Simulation summary

With r2SCAN meta-GGA, we obtain for CaY4Pt5 [P4/mmm] a volume of the conventional unit cell of 211.5 Å³ and a number of formula units Z of 1.
Calculations on ScAlN2 [Amm2, orthorhombic] with PBE0 yield a unit cell volume of 238.0 Å³ and a number of formula units Z of 6.